Computed values

formula & space group & case & method & remark & result \\
\hline
CN3Zr4 & R-3m, no. 166 & Zn interstitial & DFT (r2SCAN) & - & binding energy of one added Zn atom -7.06 eV; voltage for one added Zn atom -3.53 V; volume that one added Zn atom takes up 16.3 Å³; change of the cell's net moment with one Zn atom added 0.00 μB \\
H12O9TeZn & R3, no. 146 & - & TASK & doubtful & hole mass (harmonic mean over directions) 3.645 m_e \\
intermetallic Zr6Ru5Pd & Immm, no. 71 & - & DFT (r2SCAN) & - & permittivity at 633 nm (ε1) 1.1; permittivity at 633 nm (ε2) 18 \\
B7ClFe3O13 & R3c, no. 161 & at 300 K & r2SCAN+U & - & cubic forces at classical thermal displacements percent of harmonic 10; four phonon percent of heat carrying phonons scattering 5; tunnelling percent of conductivity 6 \\
a-ZnO–HfO2 (75 mol% ZnO, 25 mol% HfO2) & - & - & r2SCAN+rVV10 & a learned potential made the glass & mean Born charge (Hf) 4.80 e; mean Born charge (O) -2.24 e; mean Born charge (Zn) 2.13 e \\
BaCa2O8P2 & R-3, no. 148 & - & r2SCAN shifted to the HSE06 gap & - & onset of direct absorption at 1 per μm 7.83 eV; calculated onset above band gap 0.28 eV; onset of direct absorption at 10 per μm 8.08 eV; direct absorption at 589 nm 0.00 per μm; efficiency of an ideal solar cell 0.5 μm thick by direct absorption 0.0 % \\
C5H4O2N4 & P-1, no. 2 & - & r2SCAN+rVV10 & - & gap slope with pressure -96.1 meV/GPa; calculated gap slope with log volume 1.57 eV; calculated least direct gap slope with log volume 1.30 eV; hydrostatic bulk modulus 16.4 GPa \\
Cr5Li2O16P4 & P-1, no. 2 & - & r2SCAN+U & - & electrons per atom (filled shells, Cr 3d) 4.4; band centre from the valence band top (filled shells, Cr 3d) -1.65 eV; electrons per atom (filled shells, P 3p) 1.1; band centre from the valence band top (filled shells, P 3p) -7.64 eV; electrons per atom (filled shells, O 2p) 5.1; band centre from the valence band top (filled shells, O 2p) -5.41 eV \\
BaGe8Mg3O20 & Pm, no. 6 & - & MACE-MPA-0 (machine-learned potential) & - & volume 11 Å³ per atom \\
copper magnesium tungsten oxide CuMg2WO6 & P1, no. 1 & - & r2SCAN shifted to the HSE06 gap & - & refractive index at 589 nm (perpendicular to the ab plane) 1.92; refractive index at 589 nm (at 6° from b) 2.14; refractive index at 589 nm (at 35° from a) 2.17 \\
intermetallic Hf3VFe4 & P4/mmm, no. 123 & - & DFT (r2SCAN) & - & density 11.2 g/cm³ \\
cesium vanadium fluoride Cs2VF6 & Immm, no. 71 & - & r2SCAN+U and HSE06 & - & highest polar longitudinal frequency 660 cm-1 \\
ordered Sn0.25Ge0.75 & P-4m2, no. 115 & tin 3d core state, reference: white tin, in space group 141 & DFT (r2SCAN) & - & binding energy from the Fermi level 485.47 eV; binding energy shift 0.57 eV; initial state part of the shift 0.00 eV; screening part of the shift 0.57 eV \\
Pb2NbO2(SeO3)2Cl & P21 & O on Cl's site, in the growth that favours it most & r2SCAN with HSE06 band edges & further charges may be stable & formation energy with Fermi level at valence band top (charge +1) 1.02 eV; formation energy with Fermi level at valence band top (charge 0) 1.71 eV; formation energy with Fermi level at valence band top (charge -1) 3.14 eV \\
amorphous Si37Te63 & - & - & r2SCAN+rVV10 & a learned potential made the glass & density 4.315 g/cm³; Young's modulus 19.171 GPa; mean coordination 2.757; mean bond length 2.527 Å; formation energy 0.022 eV/atom \\
Cl8H2NaNp & P-1, no. 2 & - & r2SCAN+rVV10 shifted to the HSE06 gap & - & refractive index at long wavelengths 1.77; electronic permittivity 3.15; refractive index at 589 nm 1.83; birefringence at long wavelengths 0.064; birefringence at 589 nm 0.080; onset of direct absorption at 1 per μm 3.50 eV \\